Simulation summary

At the DFT (r2SCAN) level, AlInSc6 [P4/mmm] shows a CIELAB lightness L* of 79, an a* value of 2, a CIE 1976 b* coordinate of 15 and a CIELAB chroma C* of 15.
At the DFT (r2SCAN) level, FePtV2 [P4/mmm] shows a CIELAB lightness L* of 80, an a* value of 2, a CIE 1976 b* coordinate of -3 and a CIELAB chroma C* of 4.
According to DFT (r2SCAN), AlB2-type magnesium diboride [P6/mmm] has a CIELAB lightness L* of 78, an a* value of 6, a CIE 1976 b* coordinate of 19 and a CIELAB chroma C* of 20.
At the DFT (r2SCAN) level, Ir4ScY [F-43m] shows a CIELAB lightness L* of 87, an a* value of 1, a CIE 1976 b* coordinate of -2 and a CIELAB chroma C* of 3.
According to DFT (r2SCAN), RhSr2 [Fm-3m] has a CIELAB lightness L* of 77, an a* value of 3, a CIE 1976 b* coordinate of 5 and a CIELAB chroma C* of 6.
According to r2SCAN+rVV10, TiNbTe4 [C2/m] has a CIELAB lightness L* of 65, an a* value of -2, a CIE 1976 b* coordinate of 0.00 and a CIELAB chroma C* of 2.
According to DFT (r2SCAN), As4Pt3RhSr2 [P-4m2] has a CIELAB lightness L* of 74, an a* value of 2, a CIE 1976 b* coordinate of 13 and a CIELAB chroma C* of 13.
At the DFT (r2SCAN) level, Nb2Ru3Zr [P4/mmm] shows a CIELAB lightness L* of 78, an a* value of 1, a CIE 1976 b* coordinate of -6 and a CIELAB chroma C* of 6.
At the DFT (r2SCAN) level, Au2LaPd2Zn [Cmmm] shows a CIELAB lightness L* of 78, an a* value of 0.00, a CIE 1976 b* coordinate of 3 and a CIELAB chroma C* of 3.
According to DFT (r2SCAN), Cu3S3Sr [P6_3/m] has a CIELAB lightness L* of 40, an a* value of 3, a CIE 1976 b* coordinate of -11 and a CIELAB chroma C* of 11.
According to DFT (r2SCAN), RhPt3Zn4 [P4/mmm] has a CIELAB lightness L* of 79, an a* value of 1, a CIE 1976 b* coordinate of 4 and a CIELAB chroma C* of 4.
According to DFT (r2SCAN), SnTi2 [Cmcm] has a CIELAB lightness L* of 76, an a* value of 2, a CIE 1976 b* coordinate of 1 and a CIELAB chroma C* of 2.
At the DFT (r2SCAN) level, Cu3MnS4 [I-42m] shows a CIELAB lightness L* of 52, an a* value of -15, a CIE 1976 b* coordinate of -18 and a CIELAB chroma C* of 24.
According to DFT (r2SCAN), NbSn2 [Fddd] has a CIELAB lightness L* of 76, an a* value of 1, a CIE 1976 b* coordinate of 2 and a CIELAB chroma C* of 2.
According to DFT (r2SCAN), InLaPdPt [P-6m2] has a CIELAB lightness L* of 69, an a* value of 10, a CIE 1976 b* coordinate of -2 and a CIELAB chroma C* of 10.
According to DFT (r2SCAN), Ca3Ag3Al8 [Immm] has a CIELAB lightness L* of 82, an a* value of 0.00, a CIE 1976 b* coordinate of -1 and a CIELAB chroma C* of 1.